| Compound | Symmetry | Functional | Result |
|---|---|---|---|
| Si4GeC2Sn | Cm | PBE | volume of the conventional unit cell 546.6 Å³; number of atoms in the cell 32; volume per atom 17.08 Å³ |
| Hf1 O5 Ti2 | C2/c | r²SCAN+U | unit-cell volume (Z = 4) 377.9 Å³ |
| In2Te3 | F-43m | BEEF-vdW | volume of the conventional unit cell (Z = 36) 6987 Å³ |
| hexagonal diamond Si | P63/mmc | TPSS | volume of the unit cell 80.93 Å³; number of atoms in the cell 4; volume per atom 20.23 Å³ |